Mg5CdPt4Au2 (I4/mmm), at 15 GPa by r²SCAN+rVV10 → V/N 15 Å³ per atom
Y3InTe2 (Immm) by r²SCAN+rVV10 → plasma frequency ωp 2.56 eV, Fermi velocity vF (rms) 5.77 ×10⁵ m/s, λ × ρ0 44.0 ×10⁻¹⁶ Ω m², ħω_p,min 2.11 eV, max. plasma freq. 2.76 eV, resistivity × MFP along the best axis 37.6 ×10⁻¹⁶ Ω m²
ordered Mg3In0.5Ga0.5 (P4/mmm) by r²SCAN → ρλ along the worst axis 10.6 ×10⁻¹⁶ Ω m²
Ag3(AsF6)F2 (C222) by r²SCAN+rVV10 → energy above the hull (EAH) 116 meV per atom, cohesive energy of the solid 3.31 eV/atom, ρ_calc 4.86 g cm⁻³
Cs4CaMg3F12 (R-3m), at 300 K by r²SCAN → κph ∥ a 1.6 W m⁻¹ K⁻¹, lattice thermal conductivity along the b axis 1.6 W m⁻¹ K⁻¹, lattice thermal conductivity along the c axis 2.4 W m⁻¹ K⁻¹
SrAg2Se2 (P-3m1), at the lattice parameters of SrAg2S2 by r²SCAN → calculated Eg (direct) 1.151 eV
HgAl2Se4 (Fd-3m) by r²SCAN → formation energy per atom -0.8 eV/atom
Cu3AuF8 (P-1) by r²SCAN → C24 -4.3 GPa, C25 -7.6 GPa, C26 -6.3 GPa, C34 -1.5 GPa, C35 -5.5 GPa, C36 -0.8 GPa
K2AuP (Cmcm), P vacancy (VP), Δμ at the growth limit of lowest defect ΔHf by r²SCAN+rVV10 with HSE06 band edges → energy of defect formation with the Fermi level at the gap centre 0.74 eV
KInZrCl6 (P-31c) by r²SCAN+rVV10 → K 3p electron count per atom (filled states) 6.0, band center ε_3p − E_VBM of occupied K states -12.56 eV, In 5s electron count per atom (filled states) 1.9, band center ε_5s − E_VBM of occupied In states -1.93 eV, In 5p electron count per atom (filled states) 0.7, Zr 4d electron count per atom (filled states) 2.4
ordered MgSe0.5S0.5 (R-3m), Co replacing Mg (CoMg) by r²SCAN with HSE06 band edges → FWHM at room temperature of the luminescence from hole capture by a centre of charge -1 0.41 eV
Rb3Sc2UTe6 (C2/m) by r²SCAN+rVV10 → zz component of the Sc electric-field-gradient tensor in its principal axis system -0.16 ×10²¹ V/m², asymmetry parameter η of the Sc EFG tensor 0.69, abs(CQ) for Sc 0.852 MHz, position of the highest-frequency peak in the scandium NQR spectrum 0.173 MHz
non-crystalline AlO (atomic ratio Al:O = 40:60), B in an interstitial position (B(i)), mean across sites by HSE06 (remark: this method failed its lab check; a learned potential made the glass) → effective U for charge state +2 -1.58 eV
Nb3Mo3PbGe (R3) by PET-OMAD-S (machine-learned potential) → V/N 17 Å³ per atom
LiNdTi2O6 (Pmc21) by r²SCAN → average LO phonon energy 85 meV
Sr2MnPt4Sb3 (P-4m2) by r²SCAN → zz component of the Sr electric-field-gradient tensor in its principal axis system -0.46 ×10²¹ V/m², asymmetry parameter η of the Sr EFG tensor 0.14, abs(CQ) for Sr 3.43 MHz, position of the highest-frequency peak in the strontium NQR spectrum 0.571 MHz, zz component of the Mn electric-field-gradient tensor in its principal axis system 3.21 ×10²¹ V/m², asymmetry parameter η of the Mn EFG tensor 0.00